* In5NP2As2 (R3m, #160): GFN1-xTB (tight binding) unit cell volume (hexagonal axes) 747.9 Å³, number of formula units Z 3, volume per atom 24.93 Å³
* Yb5Sn3 (P63/mcm): r2SCAN unit cell volume (16 atoms) 482.1 Å³
* Sm2Bi4O9 (P2, #3): r2SCAN unit cell volume (Z = 1) 240.6 Å³
* PdF2-type nickelous fluoride (Pa-3, #205): r2SCAN+U unit cell volume 121.7 Å³, number of formula units Z 4
* cubic trilithium antimonide: PBEsol unit cell volume (16 atoms) 272.6 Å³
* Cu2Sc2Se2TeS (P1): r2SCAN unit cell volume 169.0 Å³, number of formula units Z 1, volume per atom 21.12 Å³
* RuNiAl2 (P4/mmm, #123): PBE unit cell volume 51.61 Å³, number of formula units Z 1, volume per atom 12.90 Å³
* NpRh2Ge2 (I4/mmm, #139): PBEsol unit cell volume (Z = 2) 170.8 Å³, volume per atom 17.08 Å³
* Pr2Fe2O3Se2 (I4/mmm): r2SCAN unit cell volume 301.1 Å³, number of formula units Z 2, volume per atom 16.73 Å³
* Hg3NbF6 (P-31m): r2SCAN+rVV10 unit cell volume 163.7 Å³, number of formula units Z 1
* ScHf2N3 (P-3m1): r2SCAN unit cell volume 69.03 Å³, number of formula units Z 1
* 1T-zirconium(IV) selenide (P-3m1, #164): rev-vdW-DF2 unit cell volume (3 atoms) 75.39 Å³
* α-dineodymium trisulfide: r2SCAN unit cell volume (20 atoms) 478.8 Å³
* Mn4PdNi5 (Pmmm, #47): PBEsol unit cell volume (Z = 1) 118.8 Å³, volume per atom 11.88 Å³
* Hf2SnSiO8 (I-4m2, #119): PBEsol unit cell volume 283.9 Å³, number of atoms in the cell 24
* Ba2FePaS5 (Cmc21, #36): r2SCAN+rVV10 unit cell volume (36 atoms) 916.2 Å³
* Pd3Cd3Sb2 (Pm): PET-OMat-S (machine-learned potential) unit cell volume (Z = 1) 163.2 Å³
* Ta5WSi8 (Amm2, #38): PBEsol unit cell volume 412.8 Å³, number of formula units Z 2
* rock-salt caesium hydride (Fm-3m, #225): vdW-DF3-opt2 unit cell volume 247.4 Å³, number of atoms in the cell 8
* CsKF2 (Fd-3m): HSE06 unit cell volume (64 atoms) 1501 Å³
* RbBi2CuTe4 (Cmcm, #63): r2SCAN+rVV10 unit cell volume 1073 Å³, number of atoms in the cell 32
* Ac2MnPtO6 (Fm-3m): r2SCAN+U unit cell volume (40 atoms) 529.2 Å³
* RbNa2Sn2Br7 (Imm2, #44): r2SCAN+rVV10 unit cell volume (24 atoms) 787.0 Å³
* Y2MgIr2 (Immm, #71): r2SCAN unit cell volume 208.8 Å³, number of formula units Z 2
* YSc3Pd2 (Pmc21, #26): r2SCAN unit cell volume 260.5 Å³, number of atoms in the cell 12
* Li6UO6 (hexalithium uranate) (R-3m, #166): r2SCAN unit cell volume (hexagonal axes, 39 atoms) 445.8 Å³, volume per atom 11.43 Å³
* Pb2SnCl6 (P42/mnm, #136): r2SCAN+rVV10 unit cell volume (Z = 2) 583.7 Å³
* Fr2AmO4 (I4/mmm, #139): r2SCAN unit cell volume (Z = 2) 300.6 Å³
* BTl3Al3Sb7 (R3m): SevenNet-l3i5 (machine-learned potential) unit cell volume (hexagonal axes) 1320 Å³, number of atoms in the cell 42
* NaLuSO (Fdd2, #43): HSE06 (remark: doubtful: the cell's symmetry or starting geometry may have kept it from a lower structure) unit cell volume 552.2 Å³, number of atoms in the cell 32
* rock-salt GeS (Fm-3m): PBEsol unit cell volume (8 atoms) 151.9 Å³
* BaHgSe2 (Cmc21, #36): r2SCAN unit cell volume (16 atoms) 522.9 Å³